{"formula": "karrooite (magnesium dititanate)", "case": "biaxially strained by +1.6% in the (010) plane", "xc": "r2SCAN meta-GGA", "calculated band gap [eV]": 3.21, "experiment": "unstrained MgTi2O5 (Cmcm): band gap = 3.6 eV (298 K)"}
{"formula": "SrP3", "sg": "C2/m", "xc": "r2SCAN + SOC", "remark": "The undoped crystal's own electrons and holes change the coefficient by 10 μV/K or more up to 10¹⁹ per cm³ at 300 K, up to 10²⁰ at 600 K and up to 10²⁰ at 900 K, and the second set's often at heavier doping and lower temperature too. Those values hang on the gap, and on giving electrons and holes the same relaxation time. r2SCAN can close a real gap. HSE06 gives these bands a gap of 0.31 eV", "thermoelectric power of the undoped crystal along its lowest-resistivity direction at 300 K [uV/K]": 84, "thermoelectric power of the undoped crystal along its lowest-resistivity direction at 600 K [uV/K]": 115, "thermoelectric power of the undoped crystal along its lowest-resistivity direction at 900 K [uV/K]": 95, "intrinsic thermopower along the second most conductive direction at 300 K [uV/K]": -56, "intrinsic thermopower along the second most conductive direction at 600 K [uV/K]": -60, "intrinsic thermopower along the second most conductive direction at 900 K [uV/K]": -44}
{"formula": "Sc3Sb2Te", "sg": "Immm", "xc": "PBEsol + SOC", "a-axis resistivity at 300 K [μΩ cm]": 21, "electrical resistivity along the b axis at 300 K [μΩ cm]": 20, "ρ_c(300 K) [μΩ cm]": 21}
{"formula": "AlRbPH", "sg": "P6_3mc", "xc": "r2SCAN meta-GGA", "lowest zone-center optical phonon frequency (negative if imaginary) [cm^-1]": 63.37, "⟨ε_∞⟩": 4.891, "directionally averaged long-wavelength refractive index": 2.212, "extraordinary minus ordinary refractive index": -0.323}
{"formula": "Zn3Se2S", "sg": "Cc", "case": "(13-3) slab, top layer Zn3Se2S, then Zn3Se2S, from the bulk band edges", "xc": "r2SCAN meta-GGA", "valence band maximum below the vacuum level [eV]": 6.04}
{"formula": "GdLu(PO4)2", "sg": "I-4m2", "xc": "r2SCAN meta-GGA", "shortest P–O distance [Å]": 1.54, "shortest Lu–O distance [Å]": 2.30, "shortest Gd–O distance [Å]": 2.32}
{"formula": "Sn4TeS3", "sg": "Pm", "case": "temperature: 600, bands: hse06, carriers: electrons, doping: 19", "xc": "r2SCAN's bands fitted to HSE06's (with spin-orbit coupling)", "bandgap of the input band structure (HSE06 with SOC) [eV]": 0.71}
{"formula": "Y4CNS2", "sg": "P-3m1", "xc": "r2SCAN meta-GGA", "CIE L*": 59, "CIE 1976 a* coordinate": -1, "b*": -1, "CIELAB chroma C*": 1}
{"formula": "Sc6As2SeS3", "sg": "C2/m", "xc": "r2SCAN meta-GGA", "number of electrons in occupied 4p states per Se atom": 4.8, "centre of gravity of the occupied Se 4p states with respect to the Fermi energy [eV]": -4.90, "number of electrons in occupied 3p states per S atom": 4.8, "centre of gravity of the occupied S 3p states with respect to the Fermi energy [eV]": -5.59}
{"formula": "Cd4Zn3S5Te2", "sg": "R3m", "xc": "HISS", "volume per atom [Å3/atom]": 25.1}
{"formula": "AuGaS2", "sg": "Cc", "xc": "r2SCAN meta-GGA", "remark": "signs depend on the cell's orientation", "piezoelectric strain coefficient d31 [pC/N]": 0.4, "piezoelectric strain coefficient d32 [pC/N]": 2.7, "piezoelectric strain coefficient d33 [pC/N]": -1.9, "piezoelectric strain coefficient d35 [pC/N]": -1.2}
{"formula": "MoV4Ti", "sg": "F-43m", "xc": "r2SCAN meta-GGA", "electric field gradient (EFG) V_zz at titanium nuclei [×10²¹ V/m²]": 0.00, "electric field gradient (EFG) V_zz at vanadium nuclei [×10²¹ V/m²]": 3.66, "vanadium electric field gradient (EFG) asymmetry parameter": 0.00, "absolute value of the nuclear quadrupole coupling constant of vanadium [MHz]": 4.60, "highest V NQR frequency [MHz]": 0.986, "electric field gradient (EFG) V_zz at molybdenum nuclei [×10²¹ V/m²]": 0.00}
{"formula": "Mg4Ir2In5", "sg": "P2/m", "case": "193Ir Mössbauer spectrum", "xc": "r2SCAN meta-GGA", "isomeric shift of iridium referred to Ir metal [mm/s]": -0.21}
{"formula": "Pd4PtBi", "sg": "C2/m", "xc": "r2SCAN meta-GGA", "reflectance at 450 nm [%]": 60, "reflectance at 550 nm [%]": 65, "reflectance at 633 nm [%]": 66, "reflectance at 650 nm [%]": 66}
{"formula": "InPbNa2Br5", "sg": "Cmc2_1", "xc": "r2SCAN+rVV10", "average Bader charge of Na [e]": 0.88, "average Bader charge of Pb [e]": 1.18, "average Bader charge of In [e]": 0.72, "average Bader charge of Br [e]": -0.73}
{"formula": "Sc2P3N7", "sg": "P-42_1m", "xc": "HSE06 hybrid DFT", "calculated smallest direct gap [eV]": 4.66}
{"formula": "NpInTlCl6", "sg": "P4_2nm", "xc": "r2SCAN+U", "volume per atom [Å3/atom]": 36.6}
{"formula": "alpha-anhydrous zinc sulfate", "xc": "HSE06 hybrid DFT", "calculated band gap [eV]": 6.24}
{"formula": "Al4Ir5Mg", "sg": "P4/mmm", "xc": "r2SCAN meta-GGA", "remark": "metallic, and in good metals electrons carry most of the heat", "bulk-to-shear modulus ratio": 1.67, "v_l [km s⁻¹]": 5.51, "transverse elastic wave velocity v_t [km s⁻¹]": 3.18, "average acoustic velocity [km s⁻¹]": 3.53, "characteristic Debye temperature Θ [K]": 440, "κ_L,min [W m-1 K-1]": 1.2}
{"formula": "YbBr2", "sg": "Pnnm", "xc": "r2SCAN+rVV10 shifted to the HSE06 gap", "direct-transition absorption onset at α = 1 × 10⁴ cm⁻¹ [eV]": 3.24, "calculated excess of the optical onset over the energy gap [eV]": 0.06, "direct-transition absorption onset at α = 10 × 10⁴ cm⁻¹ [eV]": 3.69, "optical absorption coefficient for vertical transitions at a wavelength of 589 nm [per μm]": 0.00, "ideal PCE at 0.5 μm absorber thickness (direct transitions only) [%]": 2.6}
{"formula": "wurtzite zinc telluride", "case": "self-trapped hole", "xc": "r2SCAN+rVV10", "remark": "no self-trapped carrier was found", "self-trapping energy [eV]": 0.00}
{"formula": "CoFe5Hf6", "sg": "Immm", "xc": "WC", "remark": "doubtful: it includes the strain energy of another functional's geometry", "formation energy [eV atom⁻¹]": -0.33}
{"formula": "PtRhLaAs2", "sg": "P4/nmm", "xc": "r2SCAN meta-GGA", "average Bader volume per La atom [Å³]": 21.0, "average Bader volume per Pt atom [Å³]": 21.4, "average Bader volume per Rh atom [Å³]": 18.7, "average Bader volume per As atom [Å³]": 17.6}
{"formula": "Mo4Zr9Si", "sg": "P6_3/mmc", "xc": "r2SCAN meta-GGA", "average Bader volume per Zr atom [Å³]": 18.8, "average Bader volume per Mo atom [Å³]": 23.3, "average Bader volume per Si atom [Å³]": 26.1}
{"formula": "CuZrSiP", "sg": "P4/nmm", "xc": "r2SCAN meta-GGA", "mean on-site interatomic force constant (IFC) for Zr [N/m]": 203, "mean on-site interatomic force constant (IFC) for Cu [N/m]": 98, "mean on-site interatomic force constant (IFC) for Si [N/m]": 147, "mean on-site interatomic force constant (IFC) for P [N/m]": 165}
{"formula": "AlCs6Sb3", "sg": "P6_3/mmc", "xc": "r2SCANh", "calculated band gap [eV]": 0.18}
{"formula": "Ir6TaSc", "sg": "P4/mmm", "xc": "r2SCAN meta-GGA", "remark": "metallic, and in good metals electrons carry most of the heat", "bulk-to-shear modulus ratio": 1.75, "v_l [km s⁻¹]": 5.26, "transverse elastic wave velocity v_t [km s⁻¹]": 3.00, "average acoustic velocity [km s⁻¹]": 3.33, "characteristic Debye temperature Θ [K]": 403, "κ_L,min [W m-1 K-1]": 1.0}
{"formula": "C16H16N4OS", "sg": "P-1", "xc": "r2SCAN+rVV10 shifted to the HSE06 gap", "direct-transition absorption onset at α = 1 × 10⁴ cm⁻¹ [eV]": 3.30, "calculated excess of the optical onset over the energy gap [eV]": 0.12, "direct-transition absorption onset at α = 10 × 10⁴ cm⁻¹ [eV]": 3.35, "optical absorption coefficient for vertical transitions at a wavelength of 589 nm [per μm]": 0.00, "ideal PCE at 0.5 μm absorber thickness (direct transitions only) [%]": 2.3}
{"formula": "CdMgTeSe", "sg": "R3m", "xc": "DD-RSH-CAM with spin-orbit coupling", "calculated smallest vertical gap relative to the band gap E_g, both from DD-RSH-CAM [eV]": 0.00}
{"formula": "WSSe", "sg": "Pm", "case": "sheet, 2 ML", "xc": "rVV10", "remark": "doubtful", "conduction band minimum below the vacuum level [eV]": 4.02}
{"formula": "Rh2MnSe4", "sg": "Fd-3m", "xc": "r2SCAN meta-GGA", "bulk-to-shear modulus ratio": 2.64, "v_l [km s⁻¹]": 4.46, "transverse elastic wave velocity v_t [km s⁻¹]": 2.24, "average acoustic velocity [km s⁻¹]": 2.51, "characteristic Debye temperature Θ [K]": 272, "κ_L,min [W m-1 K-1]": 0.66}
{"formula": "Th2FeAcN5", "sg": "I4/mcm", "xc": "r2SCAN meta-GGA", "number of electrons in occupied 3d states per Fe atom": 6.0, "centre of gravity of the occupied Fe 3d states with respect to the Fermi energy [eV]": -4.37, "number of electrons in occupied 6d states per Ac atom": 1.3, "centre of gravity of the occupied Ac 6d states with respect to the Fermi energy [eV]": -3.21, "number of electrons in occupied 5f states per Ac atom": 0.4, "centre of gravity of the occupied Ac 5f states with respect to the Fermi energy [eV]": -2.68}